Within r²SCAN, B4 Cr1 Tb1 (Pbam) is found to have an elastic constant (C44) of 215 GPa, an elastic constant (C55) of 213 GPa and an elastic constant (C66) of 232 GPa. Within r²SCAN, Fe3 N5 Sr3 (P-1) is found to have an elastic constant (C44) of 57.9 GPa, an elastic constant (C55) of 48.0 GPa, an elastic constant (C66) of 47.4 GPa, an elastic constant (C14) of -15.2 GPa, an elastic constant (C15) of 0.6 GPa and an elastic constant (C16) of 0.1 GPa. Within r²SCAN, ZnO (zinc(II) oxide) (R3m) is found to have an elastic constant (C11) of 213 GPa, an elastic constant (C12) of 128 GPa, an elastic constant (C13) of 109 GPa, an elastic constant (C33) of 231 GPa, an elastic constant (C44) of 36.6 GPa and an elastic constant (C14) of -11.4 GPa. defect chalcopyrite mercury thiogallate (I-4) was studied in r²SCAN, where its elastic constant (C16) equals 1.6 GPa. Al2 Pd2 Pt3 (C2/m) was studied in r²SCAN, where its elastic constant (C11) equals 201 GPa, its elastic constant (C12) equals 172 GPa, its elastic constant (C13) equals 117 GPa, its elastic constant (C22) equals 256 GPa, its elastic constant (C23) equals 157 GPa and its elastic constant (C33) equals 264 GPa. Within r2SCAN+rVV10, Rb3Y2ScS6 (C2/m) is found to have an elastic constant (C44) of 31.3 GPa, an elastic constant (C55) of 31.3 GPa, an elastic constant (C66) of 34.7 GPa, an elastic constant (C15) of -11.6 GPa, an elastic constant (C25) of 11.6 GPa and an elastic constant (C35) of 0.0 GPa. Within r2SCAN+U, F6 Ni2 Rb1 (Fd-3m) is found to have an elastic constant (C11) of 104 GPa, an elastic constant (C12) of 44.5 GPa and an elastic constant (C44) of 32.8 GPa. GeI2 (germanium diiodide) (P63mc) was studied in r2SCAN+rVV10, where its elastic constant (C11) equals 43.7 GPa, its elastic constant (C12) equals 12.8 GPa, its elastic constant (C13) equals 8.4 GPa, its elastic constant (C33) equals 24.1 GPa and its elastic constant (C44) equals 6.4 GPa. Pd6 Pt2 W1 (C2/m) was studied in r²SCAN, where its elastic constant (C46) equals 0.7 GPa. Within r2SCAN+rVV10, B2 F8 Ge1 (C2) is found to have an elastic constant (C44) of 13.3 GPa, an elastic constant (C55) of 27.5 GPa, an elastic constant (C66) of 10.1 GPa, an elastic constant (C15) of 7.0 GPa, an elastic constant (C25) of -3.7 GPa and an elastic constant (C35) of 8.7 GPa. As1 Cl1 Co2 O4 (P21/m) was studied in r2SCAN+U, where its elastic constant (C11) equals 126 GPa, its elastic constant (C12) equals 56.4 GPa, its elastic constant (C13) equals 60.8 GPa, its elastic constant (C22) equals 175 GPa, its elastic constant (C23) equals 81.2 GPa and its elastic constant (C33) equals 123 GPa. C9H11N3O2 (Cc) was studied in r2SCAN+rVV10, where its elastic constant (C46) equals -5.7 GPa. I1 Se2 Tl5 (I4/mcm) was studied in r2SCAN+rVV10, where its elastic constant (C11) equals 47.3 GPa, its elastic constant (C12) equals 24.1 GPa, its elastic constant (C13) equals 12.8 GPa, its elastic constant (C33) equals 34.4 GPa, its elastic constant (C44) equals 9.2 GPa and its elastic constant (C66) equals 15.6 GPa. Within r²SCAN, Co1 Ir1 S4 (P21/c) is found to have an elastic constant (C46) of 0.4 GPa. Within r²SCAN, Co1 Ti2 Zr2 (C2/m) is found to have an elastic constant (C46) of -3.2 GPa. Within r2SCAN+U and HSE06, NiCO4 (P21) is found to have an elastic constant (C46) of -1.3 GPa.